When Tl6SeS2 (space group #157) is calculated with hybrid DFT (HSE06), the calculated minimum direct band gap is 1.58 eV, the calculated electronic band gap E_g with SOC included is 1.24 eV and the calculated lowest direct bandgap including spin-orbit interaction is 1.39 eV.

We ran hybrid DFT (HSE06) on In4Sb2S9 (space group #165) and found that its calculated minimum direct band gap is 1.54 eV and its calculated electronic band gap E_g with SOC included is 1.42 eV.